DFT results

Calculations on TaTiSi (I4/mmm, #139) with HSE03 yield a calculated bandgap energy of 0.0 eV.
With r2SCAN+SOC, we obtain for the (110) surface of La2AsSe (P4/mmm) (15.2 Å film) a calculated bandgap energy of 0.0 eV.
With HSE06, we obtain for Na3SbS3 (P2_13, #198) a calculated bandgap energy of 3.2 eV.
With r2SCAN, we obtain for Ti3AuN (Cmcm) a calculated bandgap energy of 0.0 eV.
Calculations on SO2 (Aea2, #41) (+0.8% strain applied along the [100] axis) with HSE06+D3 yield a calculated bandgap energy of 4.5 eV.
With PBEsol, we obtain for Ti3NiPd2Ge3 (Amm2) (+3% uniaxial strain along [100]) a calculated bandgap energy of 0.0 eV.
With HSE06, we obtain for FeC6H2O4N2·2H2O (P-1, #2) a calculated bandgap energy of 1.2 eV.
With HSE06, we obtain for CaThN2 (I4_1/amd, #141) a calculated bandgap energy of 1.9 eV.
Calculations on Li2SrCaCl6 (R3, #146) with HSE06 yield a calculated bandgap energy of 7.0 eV.
Calculations on NiWO4 (P2/c) (at 8 GPa) with sX-LDA yield a calculated bandgap energy of 4.0 eV. Experiment gives NiWO4 (wolframite, P2/c) at ambient pressure a band gap of 2.97 eV.
Calculations on PtSnSb (P2_13, #198) with r2SCAN yield a calculated bandgap energy of 0.0 eV.
With LDA, we obtain for Mg2STe (P3m1) (+2.25% biaxial strain in the (0001) plane) a calculated bandgap energy of 1.5 eV.